Calculated properties

We ran r2SCAN meta-GGA on Ca6Pd2O (P21/c) and found that its states at the Fermi level is 0.36 per eV per atom. We ran r2SCAN meta-GGA on Sc6Cu5Ag (Cmmm) and found that its mean Bader charge (Sc) is 1.50 e, its mean Bader charge (Cu) is -1.49 e and its mean Bader charge (Ag) is -1.56 e. When Ba2HfTiN4 (P4mm) is calculated with r2SCAN meta-GGA, the energy above hull is 6 meV/atom, the cohesive energy is 5.83 eV/atom, the density is 6.83 g/cm³ and the formation energy with spin-orbit coupling is -1.544 eV/atom. We ran HSE06 hybrid DFT on the (010) surface of Pt6Ge3Si (Amm2) (3.5 Å film) and found that its theoretical smallest direct gap is 0.439 eV. We ran r2SCAN meta-GGA on Mo2RhPt5 (Amm2) and found that its field gradient Vzz (Rh) is 2.46 ×10²¹ V/m² and its field gradient's asymmetry (Rh) is 0.67. When RbPuO4 (P21/c) is calculated with r²SCAN+U, the energy above hull is 12 meV/atom and the density is 6.43 g/cm³. When a ThSiO4 (100)/hexagonal MoTe2 (0001) stack is calculated with r²SCAN+rVV10 with HSE06 band edges, the valence offset (film less substrate) is -3.13 eV and the conduction offset (film less substrate) is 2.47 eV. When F-43m AlAs(110) on P21/m ZrS3(001) is calculated with r²SCAN+rVV10, the work of separation is 0.32 J/m², the shortest distance across is 2.25 Å and the interface dipole is -0.47 eV.